Compound & Symmetry & Functional & Result \\
\hline
rhombohedral Al$_{7}$Hf$_{6}$ & R-3m & r2SCAN & total magnetic moment per formula unit 0.00 μB \\
MnSeS & F-43m & r²SCAN+rVV10 & magnetic moment 0.00 μB per formula unit \\
cubic BeLiSb & F-43m & r²SCAN+rVV10 & total magnetic moment 0.00 μB/formula unit \\
EuO & Fm-3m & PBEsol & total spin moment 6.9 μB/formula unit \\